{"compound": "a-HfO2 with a Ca3Pt metal gate", "method": "r2SCAN with HSE06 band edges", "remark": "a learned potential made the glass; doubtful", "p-type Schottky barrier [eV]": 4.571}
{"compound": "amorphous Zr0.6Al0.4O1.8 on GaN", "method": "r2SCAN with hybrid band edges", "remark": "a learned potential made the glass", "valence-band edge of GaN above that of Zr0.6Al0.4O1.8 [eV]": 1.256}
{"compound": "a-Al2O3 with a largely disordered MgTc metal gate, with 2 interfacial O atoms per nm²", "method": "r2SCAN with HSE06 band edges", "remark": "a learned potential made the glass; doubtful", "p-type Schottky barrier [eV]": 4.255}
{"compound": "a-ZrO2 with a crystalline Pt3Ta metal gate", "method": "r2SCAN with HSE06 band edges", "remark": "a learned potential made the glass; doubtful", "p-type Schottky barrier [eV]": 3.322}
{"compound": "PbBrF(001) [P4/nmm] covered by Ti3Al(0001) [P6_3/mmc]", "method": "r2SCAN+rVV10 with HSE06 band edges", "remark": "this method failed a lab check: a barrier's change between two metals on one substrate", "p-type Schottky barrier [eV]": 2.64}
{"compound": "crystalline Mo3AlN4 on amorphous ZrO2 with 4.5 O/nm² between them", "method": "r2SCAN with HSE06 band edges", "remark": "a learned potential made the glass; doubtful", "p-type Schottky barrier [eV]": 3.139}
{"compound": "crystalline PtTa on amorphous ZrO2", "method": "r2SCAN with HSE06 band edges", "remark": "a learned potential made the glass; doubtful", "p-type Schottky barrier [eV]": 3.695}
{"compound": "a-HfO2 with a Ru3Lu metal gate", "method": "r2SCAN with HSE06 band edges", "remark": "a learned potential made the glass; doubtful", "p-type Schottky barrier [eV]": 4.06}
{"compound": "a-Al2O3 with a crystalline NbZrN2 metal gate, with 7 interfacial O atoms per nm²", "method": "r2SCAN with HSE06 band edges", "remark": "a learned potential made the glass; doubtful", "p-type Schottky barrier [eV]": 3.064}
{"compound": "Sb3Ta on amorphous HfSiO4", "method": "r2SCAN with HSE06 band edges", "remark": "a learned potential made the glass; doubtful", "p-type Schottky barrier [eV]": 4.03}
{"compound": "a-Dy0.9Al0.1O1.5/GaN gate stack", "method": "r2SCAN with hybrid band edges", "remark": "a learned potential made the glass; 4f levels left out", "valence-band edge of GaN above that of Dy0.9Al0.1O1.5 [eV]": 1.10}
{"compound": "a-Al2O3 with a crystalline HfAlN2 metal gate, with 7 interfacial O atoms per nm²", "method": "r2SCAN with HSE06 band edges", "remark": "a learned potential made the glass; doubtful", "p-type Schottky barrier [eV]": 2.573}
{"compound": "a-Al2O3 with a crystalline W3Ti metal gate, with 4.5 interfacial O atoms per nm²", "method": "r2SCAN with HSE06 band edges", "remark": "a learned potential made the glass; doubtful", "p-type Schottky barrier [eV]": 3.793}